Formula  Space group  Case  Theory  Remark  CBM depth below vacuum [eV]
VSbO5  C2/c  (11-1) surface, a half-occupied layer of Sb termination above O, from the bulk band edges  DFT-r2SCAN  -  4.95
Ca2PO3N  Pnma  (001) surface, Ca termination above 2 O, from the bulk band edges  DFT-HSE06  -  -1.07
beta-LaSc3(BO3)4  R32  (11-23) surface, O termination above 2 O and B, from the bulk band edges  DFT-HSE06  -  0.92
RhTe6Br3  R-3c  (02-21) surface, 2 Te termination above Te, from the bulk band edges  r2SCAN+rVV10  -  4.71
LaInOSe2  P4/nmm  (100) surface, slab thickness = 6.1 Å  HLE17  -  4.44
MgCd3Te4  Amm2  (100) surface, ending in Cd2Te2 over MgCdTe2, from the bulk band edges  DFT-HSE06  -  4.01
HgZn2Te3 (mercury zinc telluride)  I-4m2  (100) surface, slab thickness = 4.4 Å  MS1  -  3.46
Na2S2O6·2H2O  Pnma  (011) surface, H termination above O, from the bulk band edges  DFT-r2SCAN  -  1.08
Cu2ZnSiSe3S  Cm  (11-1) surface, ending in Se over Si, from the bulk band edges  DFT-r2SCAN  -  4.50
BaSnS3 (barium tin sulfide)  Pnma  (112) surface, 2 S termination above 2 S and Sn, from the bulk band edges  DFT-HSE06  -  4.19
3R-AgRhO2  -  (10-11) surface, a half-occupied layer of Ag termination above O, from the bulk band edges  DFT-r2SCAN  -  4.72
TiS2 (titanium sulfide)  P6_3mc  2D form, 5 ML  DFT-r2SCAN  doubtful: the smearing may have much effect on the result  5.84